With r²SCAN+rVV10, we obtain for LaPaO4 in I41/amd a cell volume V of 334.1 Å³, a number of formula units Z of 4 and a volume per atom of 13.92 Å³.
With LDA, we obtain for Ca8BiSb3O2 in Amm2 a cell volume V (Z = 2) of 679.2 Å³ and a volume per atom of 24.26 Å³.
With PBE, we obtain for KB2F7 in C2 a cell volume V (Z = 2) of 398.6 Å³.
Calculations on LaBi2RuO8 in Cmmm with r2SCAN yield a cell volume V (24 atoms) of 367.9 Å³.
Calculations on WPt3Ag2 in P4/mmm with revTPSS yield a cell volume V (6 atoms) of 93.36 Å³.
With r²SCAN+rVV10, we obtain for InGa3Se6 in P1 a cell volume V (10 atoms) of 257.5 Å³.
Calculations on WMo3Te8 in Imm2 with rev-vdW-DF2 yield a cell volume V of 609.0 Å³, a number of formula units Z of 2 and a volume per atom of 25.37 Å³.
With r2SCAN, we obtain for NbWMoSi6 in Fmm2 a cell volume V (36 atoms) of 496.0 Å³.
Calculations on TiCo2P6 in P21/c with PBEsol yield a cell volume V of 247.5 Å³ and a number of atoms in the cell of 18.
Calculations on K2Ge2S5·H2O in P1 with r2SCAN yield a cell volume V of 593.8 Å³ and a number of formula units Z of 2.
Calculations on Au2Ni3AgIn2 in C222 with PBEsol yield a cell volume V of 241.9 Å³ and a number of atoms in the cell of 16.
Calculations on SnReSe4 in C2/m with r²SCAN+rVV10 yield a cell volume V (12 atoms) of 290.9 Å³.
Calculations on Na3Mn2CrSe6 in C2/m with r2SCAN yield a cell volume V of 508.1 Å³ and a number of atoms in the cell of 24.
With r2SCAN, we obtain for Ag2PdSn in P3m1 a cell volume V of 74.51 Å³ and a number of formula units Z of 1.
With r2SCAN, we obtain for NaTl2Bi in Fm-3m a cell volume V (16 atoms) of 485.6 Å³.
Calculations on ZrIrAs in P42/mmc with PBEsol yield a cell volume V (6 atoms) of 115.5 Å³.